DFT results

r2SCAN gives tetragonal ScTiPd6 [P4/mmm] a G of 77.6 GPa, a modulus of elasticity in tension of 203 GPa, a Poisson ratio of 0.31, a density of 9.98 g/cm3, a bulk modulus of elasticity of 177 GPa and an A^U of 0.70. r2SCAN predicts that a (01-14)-oriented surface of trigonal MgCdInAsSe2 [P3m1] has a surface energy of 0.49 J m⁻². r2SCAN gives V6InSb [Pm-3] a magnitude of the V spin magnetic moment with spin-orbit coupling of 1.50 μB. r2SCAN predicts that a (11-20)-oriented surface of rhombohedral Co3Pt3Ni [R3m] (4.0-Å-thick slab) has a surface energy of 2.12 J m⁻². r2SCAN with HSE06 band edges gives a N substitutional on O (N_O) in monoclinic Pb4O(BO3)(PO4) [P2_1/c] (Wyckoff position 4e at (0.21, 0.72, 0.16)) (remark: further charges may be stable) an E(3+/+) - E_VBM of 0.86 eV, an E_CBM - E(3+/+) of 3.05 eV, an E(+/0) - E_VBM of 1.03 eV, an E_CBM - E(+/0) of 2.88 eV, an E(0/−) - E_VBM of 1.24 eV and an E_CBM - E(0/−) of 2.67 eV. r2SCAN+rVV10 with HSE06 band edges predicts that monolayer WSSe (Se side down) on NiSi2(111) (remark: this method failed a lab check: a barrier's change between two contacts, against spectra) has a Schottky barrier height for electrons of 1.066 eV and a Schottky barrier height for holes of 0.864 eV. HSE06 gives monoclinic CrIrBr6 [C2] a maximum magnitude of the atomic-sphere moment μ(Cr) of 2.92 μB. the RPA on formation and cohesion (on r2SCAN's orbitals) gives MgIBr [P3m1] a formation energy E_f at the RPA level of -1.51 eV/atom and a cohesive energy in the random-phase approximation of 2.75 eV/atom. HSE06 predicts that monoclinic Mg3ZrTi2N6 [C2/m] has a calculated minimum direct band gap of 2.35 eV and a calculated electronic band gap E_g with SOC included of 1.50 eV. r2SCAN gives Mg3Zr13 [Amm2] a compression modulus of 80 GPa. r2SCAN+D4 with independent particles and HSE06's gap gives monoclinic Sb3AsTe6 [Cm] a polarization anisotropy of the absorption onset of 0.05 eV, a theoretical maximum solar cell efficiency for a film 500 nm thick of 17.3 %, an ε_∞ (IPA) of 38.45 and an α(589 nm) of 111.26 per μm. r2SCAN predicts that orthorhombic Ag4AuGa [Amm2] has a ħω_p (intraband, unscreened) of 6.65 eV, a minimum Drude plasma frequency over polarization directions of 5.77 eV, a plasmonic quality factor −ε_1/ε_2 at 633 nm of 2.0, an α_s (opaque sample) of 18 %, a daylight transmittance of a 10 nm film of 32 % and a hyperbolic window width of 0.00 eV.